DFT results

CoLaCa (space group C2/m, monoclinic); r2SCAN; mean spins within spheres (Co): 1.46 μB
Ni2SbSe2 (space group P63/mmc, hexagonal); r2SCAN+rVV10; field gradient's asymmetry (Se): 0.00
LiCr2B6 (space group P6/mmm); PBEsol; net magnetic moment: 0.00 μB/atom
Pd3CoLa2Ge4 (space group P4mm, tetragonal), Y_La center (18-fold site), 1 in every 8 substituted; HSE06; substitution energy: 0.11 eV
AlMoTiHf (space group F-43m, cubic); r2SCAN; absorption of a small sphere in water (400 to 700 nm): 11 μm²/μm³; absorption of a small sphere in water (700 to 1350 nm): 3.7 μm²/μm³
BiCa4SbO (space group I4mm, tetragonal); r2SCAN+rVV10 (remark: without LO-TO splitting); highest zone-center phonon frequency: 339 cm-1
Nb2NiSe6 (space group C2/m); r2SCAN+rVV10; colour CIELAB (L*): 68; colour CIELAB (a*): -1; colour CIELAB (b*): 5; colour CIELAB (C*): 5
AlAuMn (space group P4/mmm, tetragonal); r2SCAN; field gradient Vzz (Al): 0.24 ×10²¹ V/m²; field gradient's asymmetry (Al): 0.00; quadrupole coupling size (Al): 0.868 MHz; highest NQR line (Al): 0.260 MHz